Formula	Symmetry	Theory	Remark	Result
Hf₂Nb₃N₅ (hafnium niobium nitride)	No. 166	PET-MAD-S 1.6 (machine-learned potential)	-	volume of the unit cell (hexagonal axes, Z = 3) 336.1 Å³
Ta4Ir	I4/m	HSE	-	unit cell volume (Z = 2) 170.7 Å³; volume per atom 17.07 Å³
ZrNbN₂ (zirconium niobium nitride)	No. 123	GGA-PBE	-	unit-cell volume (Z = 1) 46.24 Å³
AlIn3C2O2	P3m1	SevenNet-0 (machine-learned potential)	-	unit cell volume 126.3 Å³; number of formula units Z 1
AuNiB (gold nickel boride)	No. 31	SevenNet-l3i5 (machine-learned potential)	doubtful: it relaxed to a cell whose proportions differ from the given one's by over 8%	conventional cell volume (6 atoms) 73.34 Å³; volume per atom 12.22 Å³
Ca₂N (calcium nitride)	No. 166	r²SCAN	-	cell volume (hexagonal axes) 216.6 Å³; number of atoms in the cell 9
In₂AlAs₂Sb	No. 164	r²SCAN+D4	-	cell volume V (6 atoms) 136.3 Å³
ScCuIn intermetallic	No. 194	MACE-MPA-0 (machine-learned potential)	-	volume of the unit cell 113.8 Å³; number of formula units Z 2; volume per atom 18.97 Å³
Pb₂HgSn₂Te₅ (lead mercury tin telluride)	No. 99	PET-MAD-S 1.6 (machine-learned potential)	-	volume of the unit cell (Z = 1) 321.8 Å³; volume per atom 32.18 Å³
CuInHfTe₃ (copper indium hafnium telluride)	No. 62	r²SCAN+rVV10	-	unit cell volume 668.9 Å³; number of formula units Z 4
NaBiWO₄(SeO₄)	No. 82	r²SCAN	-	unit cell volume (24 atoms) 312.7 Å³
Ta₂W₃Ti₂ intermetallic	No. 166	HSE	-	conventional cell volume (hexagonal axes, Z = 3) 346.3 Å³; volume per atom 16.49 Å³